formula, symmetry, system, functional, remark, volume [Å³/atom]
rhombohedral K₂Mg₅SnO₈, R3̄m, -, r2SCAN+rVV10, -, 11.2
Y2NiZnSi2, Pmm2, at 10 GPa, AM05, doubtful: it relaxed to a cell whose proportions differ from the given one's by over 8%, 16.4